| Compound | Symmetry | Case | Theory | Remark | Result |
|---|---|---|---|---|---|
| TiSnO₄ | No. 109 | substitutional Cl on the O site, 8b site (0, 0.2, 0.24) | r2SCAN with HSE06 band edges | further charges may be stable | ε(0/+) − Ev 3.24 eV |
| wurtzite ZnO | P63mc | Cu on Zn's site next to interstitial Zn | DFT (r2SCAN) | Cu_Zn–Zn_i(+2) has rearranged away from the named sites | ε(+/2+) − Ev -0.37 eV |
| cubic boron monoarsenide | - | As on the B site complexed with interstitial H | hybrid DFT (HSE06) | - | ε(0/+) − Ev 1.57 eV; donor ionization energy (0/+) 0.25 eV; acceptor ionization energy (-/0) 1.68 eV; Ec − ε(-/0) 0.14 eV |
| Al2SbAs | P-4m2 | Sb vacancy | hybrid DFT (HSE06) | further charges may be stable | ε(+/3+) − Ev 0.05 eV; Ec − ε(+/3+) 1.33 eV; ε(-/+) − Ev 0.64 eV; Ec − ε(-/+) 0.74 eV |
| Ga₄SnO₇ | No. 31 | Ga on the Sn site | DD-RSH-CAM | - | ε(0/+) − Ev 3.13 eV; donor ionization energy (0/+) 2.04 eV; acceptor ionization energy (-/0) 3.59 eV; Ec − ε(-/0) 1.58 eV |
| diamond (carbon) | - | substitutional B impurity complexed with interstitial H | DFT (r2SCAN) | - | acceptor ionization energy (-/0) 3.52 eV; ε(2-/-) − Ev 4.41 eV |
| alpha-titanium nitride iodide | - | N-site vacancy | r2SCAN+rVV10 with HSE06 band edges | further charges may be stable | ε(2+/3+) − Ev 0.29 eV; Ec − ε(2+/3+) 0.26 eV; ε(+/2+) − Ev 0.38 eV; Ec − ε(+/2+) 0.16 eV |
| aluminium orthovanadate (AlVO₄) | No. 12 | native O interstitial | hybrid DFT (HSE06) | - | ε(+/2+) − Ev 1.06 eV; Ec − ε(+/2+) 2.81 eV; ε(0/+) − Ev 1.75 eV; donor ionization energy (0/+) 2.12 eV; ε(2-/0) − Ev 2.26 eV; Ec − ε(2-/0) 1.61 eV |
| GeAsSe | No. 52 | interstitial H | DD-RSH-CAM | - | ε(-/+) − Ev 1.88 eV; Ec − ε(-/+) 0.68 eV |
| ordered In₀.₇₅Al₀.₂₅As | No. 215 | substitutional Sn on the In site | DD-RSH-CAM | further charges may be stable | ε(0/+) − Ev 1.14 eV; donor ionization energy (0/+) 0.00 eV |
| half-Heusler HfCoSb | No. 216 | substitutional Ge on the Sb site | r2SCAN with HSE06 band edges | - | acceptor ionization energy (-/0) 0.03 eV; Ec − ε(-/0) 1.45 eV |
| 4H-SiC | P63mc | Be on Si's site next to P on C's site | hybrid DFT (HSE06) | - | ε(0/+) − Ev 0.13 eV; donor ionization energy (0/+) 3.01 eV; acceptor ionization energy (-/0) 0.68 eV; Ec − ε(-/0) 2.46 eV |